{"formula": "Ga4N3P", "sg": "I-42m", "xc": "MACE-MPA-0 (machine-learned potential)", "unit cell volume [Å³]": 219.4, "number of atoms in the cell": 16}
{"formula": "anticotunnite disodium sulfide", "xc": "GGA-PBE", "unit cell volume (Z = 4) [Å³]": 260.4}